DFT results

Ba3Mn2FeO9 (P3m1), -0.75% biaxial strain in the (0001) plane by PBEsol+DMFT → largest long-lived d-shell local moment in the paramagnetic state 3.762 Bohr magnetons, largest instantaneous d-shell magnetic moment 3.919 Bohr magnetons
TiCo7 (Fm-3m) by PBEsol+DMFT → largest long-lived d-shell local moment in the paramagnetic state 0.624 Bohr magnetons, largest instantaneous d-shell magnetic moment 1.627 Bohr magnetons, quasiparticle mass enhancement factor m*/m_b 1.945
L21 ZrPd2In by PBEsol+DMFT → largest long-lived d-shell local moment in the paramagnetic state 0.025 Bohr magnetons, largest instantaneous d-shell magnetic moment 0.756 Bohr magnetons, quasiparticle mass enhancement factor m*/m_b 1.014
Nb4Ti3Mo2 (P-3m1) by PBEsol+DMFT → largest long-lived d-shell local moment in the paramagnetic state 0.290 Bohr magnetons, largest instantaneous d-shell magnetic moment 1.758 Bohr magnetons, quasiparticle mass enhancement factor m*/m_b 1.181
Sr3HfFe2O9 (P4/mmm) by PBEsol+DMFT → largest long-lived d-shell local moment in the paramagnetic state 3.779 Bohr magnetons, largest instantaneous d-shell magnetic moment 3.937 Bohr magnetons
LiLuRhSb (F-43m) by PBEsol+DMFT → largest long-lived d-shell local moment in the paramagnetic state 0.000 Bohr magnetons, largest instantaneous d-shell magnetic moment 1.133 Bohr magnetons
W5Ta4Co (P4/mmm), on the lattice of Nb5Ta4Co by PBEsol+DMFT → largest long-lived d-shell local moment in the paramagnetic state 1.048 Bohr magnetons, largest instantaneous d-shell magnetic moment 1.694 Bohr magnetons, quasiparticle mass enhancement factor m*/m_b 1.924
Fe5CoNi (Cm), -1.5% biaxial strain in the (100) plane by PBEsol+DMFT → largest long-lived d-shell local moment in the paramagnetic state 2.126 Bohr magnetons, largest instantaneous d-shell magnetic moment 2.524 Bohr magnetons
Fe3ZnC (Pm-3m) by PBEsol+DMFT → largest long-lived d-shell local moment in the paramagnetic state 1.218 Bohr magnetons, largest instantaneous d-shell magnetic moment 2.048 Bohr magnetons, quasiparticle mass enhancement factor m*/m_b 3.277
CoPdSb2 (P-3m1), (10-10) surface, 10.3 Å film by PBEsol+DMFT → largest long-lived d-shell local moment in the paramagnetic state 0.191 Bohr magnetons, largest instantaneous d-shell magnetic moment 1.385 Bohr magnetons, quasiparticle mass enhancement factor m*/m_b 1.251
RuGeSi (P-62m) by PBEsol+DMFT → largest long-lived d-shell local moment in the paramagnetic state 0.079 Bohr magnetons, largest instantaneous d-shell magnetic moment 1.457 Bohr magnetons, quasiparticle mass enhancement factor m*/m_b 1.108
Rh4NiCu5 (P3m1) by PBEsol+DMFT → largest long-lived d-shell local moment in the paramagnetic state 0.322 Bohr magnetons, largest instantaneous d-shell magnetic moment 1.292 Bohr magnetons, quasiparticle mass enhancement factor m*/m_b 1.445
Ba2CoB2O6 (C2/m) by PBEsol+DMFT (remark: not the ground state) → largest long-lived d-shell local moment in the paramagnetic state 2.905 Bohr magnetons, largest instantaneous d-shell magnetic moment 2.922 Bohr magnetons
Mg6MnO8 (Fm-3m) by PBEsol+DMFT → largest long-lived d-shell local moment in the paramagnetic state 2.989 Bohr magnetons, largest instantaneous d-shell magnetic moment 3.190 Bohr magnetons
NbVF6 (Fm-3m) by PBEsol+DMFT (remark: not the ground state) → largest long-lived d-shell local moment in the paramagnetic state 2.954 Bohr magnetons, largest instantaneous d-shell magnetic moment 3.001 Bohr magnetons
K2Ag2TiSe4 (C222) by PBEsol+DMFT → largest long-lived d-shell local moment in the paramagnetic state 0.020 Bohr magnetons, largest instantaneous d-shell magnetic moment 1.481 Bohr magnetons
Rh2CoPb (I4/mmm) by PBEsol+DMFT → largest long-lived d-shell local moment in the paramagnetic state 1.829 Bohr magnetons, largest instantaneous d-shell magnetic moment 1.974 Bohr magnetons
KFeS3 (R-3m) by PBEsol+DMFT → largest long-lived d-shell local moment in the paramagnetic state 0.474 Bohr magnetons, largest instantaneous d-shell magnetic moment 1.789 Bohr magnetons
V2PtSi2 (P4/mbm) by PBEsol+DMFT → largest long-lived d-shell local moment in the paramagnetic state 0.391 Bohr magnetons, largest instantaneous d-shell magnetic moment 1.955 Bohr magnetons, quasiparticle mass enhancement factor m*/m_b 1.391
MnAu2Ga (Fm-3m) by PBEsol+DMFT → largest long-lived d-shell local moment in the paramagnetic state 3.802 Bohr magnetons, largest instantaneous d-shell magnetic moment 3.896 Bohr magnetons
Ni2SiSe4 (Fd-3m) by PBEsol+DMFT → largest long-lived d-shell local moment in the paramagnetic state 0.336 Bohr magnetons, largest instantaneous d-shell magnetic moment 1.062 Bohr magnetons, quasiparticle mass enhancement factor m*/m_b 1.652
MnAuZn2 (I-4m2), (100) surface, 4.0 Å film by PBEsol+DMFT → largest long-lived d-shell local moment in the paramagnetic state 3.833 Bohr magnetons, largest instantaneous d-shell magnetic moment 3.888 Bohr magnetons
TiNiCuAl (F-43m), (110)-oriented surface, 4.2 Å film by PBEsol+DMFT → largest long-lived d-shell local moment in the paramagnetic state 0.295 Bohr magnetons, largest instantaneous d-shell magnetic moment 1.681 Bohr magnetons, quasiparticle mass enhancement factor m*/m_b 1.239
titanium (R-3m) by PBEsol+DMFT → largest long-lived d-shell local moment in the paramagnetic state 0.183 Bohr magnetons, largest instantaneous d-shell magnetic moment 1.684 Bohr magnetons, quasiparticle mass enhancement factor m*/m_b 1.230
Co2Fe3 (C2/m), +2.4% biaxial strain in the (001) plane, other dimensions held by PBEsol+DMFT → largest long-lived d-shell local moment in the paramagnetic state 2.238 Bohr magnetons, largest instantaneous d-shell magnetic moment 2.601 Bohr magnetons
MnPd5As (P4/mmm), Pb atom occupying an As lattice site, 1 in 4 by PBEsol+DMFT → largest long-lived d-shell local moment in the paramagnetic state 4.236 Bohr magnetons, largest instantaneous d-shell magnetic moment 4.302 Bohr magnetons
CrNi7 (P-6m2) by PBEsol+DMFT → largest long-lived d-shell local moment in the paramagnetic state 1.897 Bohr magnetons, largest instantaneous d-shell magnetic moment 2.730 Bohr magnetons
TiSiC2 (P-4m2), +0.8% uniaxial strain along [100] by PBEsol+DMFT → largest long-lived d-shell local moment in the paramagnetic state 0.025 Bohr magnetons, largest instantaneous d-shell magnetic moment 1.440 Bohr magnetons
Fe3Au2 (P4/mmm) by PBEsol+DMFT → largest long-lived d-shell local moment in the paramagnetic state 2.638 Bohr magnetons, largest instantaneous d-shell magnetic moment 2.788 Bohr magnetons
Ag2CuInS4 (Ama2) by PBEsol+DMFT → largest long-lived d-shell local moment in the paramagnetic state 0.026 Bohr magnetons, largest instantaneous d-shell magnetic moment 0.402 Bohr magnetons, quasiparticle mass enhancement factor m*/m_b 1.004
Lu3MoO6 (R-3), on the lattice of Y3MoO6 by PBEsol+DMFT → largest long-lived d-shell local moment in the paramagnetic state 2.788 Bohr magnetons, largest instantaneous d-shell magnetic moment 2.950 Bohr magnetons
GdNiO2 (P4/mmm) by PBEsol+DMFT → largest long-lived d-shell local moment in the paramagnetic state 0.727 Bohr magnetons, largest instantaneous d-shell magnetic moment 1.077 Bohr magnetons, quasiparticle mass enhancement factor m*/m_b 9.066